Calculated properties

At the PBEsol+DMFT level, Ni3N (P6322) (+3% biaxial strain in the (10-10) plane) shows a γ of 9.264 mJ/(mol K²).

According to PBEsol+DMFT, Al3 Ni1 Pt2 (#160) (under biaxial strain of -0.5% in the (11-20) plane) has a γ of 8.670 mJ/(mol K²).

At the PBEsol+DMFT level, Al5 Co6 Ti1 (#65) shows a γ of 27.56 mJ/(mol K²).

At the PBEsol+DMFT level, In3 Nb4 (#139) (in the unit cell of Nb4Al3) shows a γ of 14.098 mJ/(mol K²).